Calculated properties

Q: What does DFT (r2SCAN) give for ReCu$_3$La$_4$O$_{12}$ (space group R3m) (remark: the magnetic order is undecided)?
A: The net moment per formula unit is 2.0 μB.

Q: What does WC give for FeZnP$_2$O$_7$ (space group P1) (remark: another spin order may be lower)?
A: The net magnetic moment is 4.00 μB/formula unit.